Computed values

According to DFT (r2SCAN), cubic Rh3 V1 (space group Pm3̄m) has a volume of the unit cell of 53.76 Å³ and a number of formula units Z of 1.

According to DFT (r2SCAN), KBaNb2O6 (space group P4/mmm) has a unit cell volume of 132.9 Å³ and a number of atoms in the cell of 10.

According to vdW-DF3-opt2, cubic ordered AlP₀.₈₇₅As₀.₁₂₅ (space group F4̄3m) has a unit cell volume (64 atoms) of 1348 Å³.

At the SevenNet-0 (machine-learned potential) level, orthorhombic BiNbO₄ (bismuth niobate) (space group Pmn2₁) shows a unit-cell volume of 177.4 Å³ and a number of atoms in the cell of 12.

At the DFT (r2SCAN) level, Li4Si2SeS5 (space group Cm) shows a cell volume V (24 atoms) of 486.6 Å³.

At the DFT (r2SCAN) level, tetragonal Ca1 Cl4 Cs1 Rb1 (space group I4mm) shows a unit cell volume (14 atoms) of 485.5 Å³.

According to r2SCAN+D3(BJ), monoclinic S4 Sn1 Zr1 (space group C2/m) has a unit cell volume of 552.3 Å³ and a number of atoms in the cell of 24.

According to DFT (r2SCAN), cubic Co16 Ge7 Zr6 (space group Fm3̄m) has a volume of the unit cell (116 atoms) of 1550 Å³.

At the PBEsol+D3(BJ) level, gamma-triphosphorus pentanitride shows a unit-cell volume of 144.9 Å³ and a number of atoms in the cell of 16.

At the PET-OMAD-S (machine-learned potential) level, NiAs-type cobalt monoantimonide (space group P6₃/mmc) shows a unit cell volume of 65.04 Å³ and a number of formula units Z of 2.

At the DFT (PBEsol) level, W2Ru (space group Cmcm) shows a volume of the conventional unit cell of 180.3 Å³ and a number of formula units Z of 4.

According to DFT (PBEsol), orthorhombic Hf1 Pb2 (space group Cmcm) has a cell volume (Z = 4) of 293.4 Å³.

At the DFT (r2SCAN) level, hexagonal Nb1 Ru3 Y2 (space group P6₃/mmc) shows a cell volume V (12 atoms) of 222.8 Å³.

At the r2SCAN+rVV10 level, orthorhombic H2 Sn1 Sr3 (space group Cmcm) shows a unit cell volume (Z = 4) of 639.9 Å³ and a volume per atom of 26.66 Å³.

According to DFT (r2SCAN), tetragonal As1 In2 N1 (space group P4̄m2) has a conventional cell volume of 85.44 Å³ and a number of atoms in the cell of 4.

According to DFT (r2SCAN), zircon-type yttrium phosphate has a unit cell volume (Z = 4) of 287.3 Å³.

According to r2SCAN+rVV10, monoclinic Ge1 O4 Te1 (space group P2₁/m) has a unit cell volume of 170.3 Å³ and a number of atoms in the cell of 12.

At the PET-OMat-S (machine-learned potential) level, Hf2Pd (space group I4/mmm) shows a volume of the conventional unit cell of 117.3 Å³ and a number of formula units Z of 2.

According to PET-OMat-S (machine-learned potential), tetragonal ordered Nb₀.₇₅Ta₀.₂₅Co₃ (space group P4/mmm) has a unit-cell volume (16 atoms) of 193.2 Å³.

According to PET-OMat-S+D3(BJ) (machine-learned potential), monoclinic Ge1 N4 Si1 Ti1 (space group Cm) has a unit cell volume of 273.7 Å³ and a number of formula units Z of 4.

According to DFT (r2SCAN), tetragonal Al1 Cr4 Nb5 (space group P4/mmm) has a unit cell volume of 151.4 Å³ and a number of formula units Z of 1.

According to MACE-MPA-0 (machine-learned potential), MgZnTe2 (space group Cm) has a unit cell volume (16 atoms) of 516.8 Å³.

At the DFT (r2SCAN) level, monoclinic Lu1 O4 Pu1 (space group C2/m) shows a unit-cell volume of 146.5 Å³, a number of formula units Z of 2 and a volume per atom of 12.21 Å³.

According to PET-MAD-S 1.6 (machine-learned potential), AgIn2 (space group R3m) has a unit-cell volume (hexagonal axes, 9 atoms) of 204.4 Å³ and a volume per atom of 22.71 Å³.